Calculated properties

r²SCAN with HSE06 band edges run on BiO6ScSr2 in P2_1/c, no. 14, Mg(Sc) (remark: further charges may be stable) finished: luminescence band width at 300 K for capture of an electron by the defect with charge 0 = 0.59 eV
r²SCAN with HSE06 band edges run on Al2BeN4Si in I-42m, no. 121, Vac(Si) finished: luminescence band width at 300 K for capture of an electron by the defect with charge +2 = 0.62 eV
r²SCAN+rVV10 with HSE06 band edges run on stibnite S3Sb2 in Pnma, no. 62, S(i) (remark: further charges may be stable) finished: luminescence band width at 300 K for capture of an electron by the defect with charge +4 = 0.31 eV
r²SCAN+rVV10 with HSE06 band edges run on Mg4Se6Sn in Cc, no. 9, vanadium-for-tin substitution finished: luminescence band width at 300 K for capture of an electron by the defect with charge +1 = 0.35 eV
r²SCAN with HSE06 band edges run on B2BeNa2O5 in C2/c, no. 15, N(O), site 4e at 0 0.43 0.25 finished: luminescence band width at 300 K for capture of an electron by the defect with charge 0 = 1.00 eV
DD-RSH-CAM run on HfO2 in Pca21, C on Hf's site finished: luminescence band width at 300 K for capture of an electron by the defect with charge +1 = 0.76 eV
r²SCAN with HSE06 band edges run on C-type Dy2O3, As(O) (remark: further charges may be stable) finished: PL band width W(300 K) for hole capture by the -1 state = 0.60 eV
r²SCAN with HSE06 band edges run on Ca2O4Ti in Pnma, no. 62, vanadium-for-titanium substitution finished: PL band width W(300 K) for hole capture by the 0 state = 0.73 eV
r²SCAN with HSE06 band edges run on marcasite-type OsTe2, As(Te) finished: luminescence band width at 300 K for capture of an electron by the defect with charge 0 = 0.26 eV
r²SCAN with HSE06 band edges run on CuInS4Si in I-4, no. 82, Vac(Cu) (remark: further charges may be stable) finished: luminescence band width at 300 K for capture of an electron by the defect with charge 0 = 0.26 eV
r²SCAN with HSE06 band edges run on CdPdF6 in R-3, Ag on Cd's site finished: PL band width W(300 K) for hole capture by the -1 state = 0.36 eV
r²SCAN with HSE06 band edges run on Mg2Zn3SeS4 in I-4m2, Zn vacancy, site 2a at 0 0 0 (remark: further charges may be stable) finished: luminescence band width at 300 K for capture of an electron by the defect with charge -1 = 0.40 eV
r²SCAN with HSE06 band edges run on NdO6Sr2Ta in P2_1/c, no. 14, Vac(O), site 4e at 0.18 0.04 0.27 (remark: further charges may be stable) finished: PL band width W(300 K) for hole capture by the +1 state = 0.64 eV
r²SCAN+rVV10 with HSE06 band edges run on Cu2Al2Te3S in C2, S vacancy finished: PL band width W(300 K) for hole capture by the -1 state = 0.22 eV
r²SCAN with HSE06 band edges run on KMgP3O9 in P-6c2, interstitial O (remark: further charges may be stable) finished: luminescence band width at 300 K for capture of an electron by the defect with charge -1 = 0.93 eV
r²SCAN with HSE06 band edges run on AgBi3O10P2 in P1, no. 1, C(O), site 1a at 0.21 0.51 0.73 (remark: further charges may be stable) finished: luminescence band width at 300 K for capture of an electron by the defect with charge -1 = 0.60 eV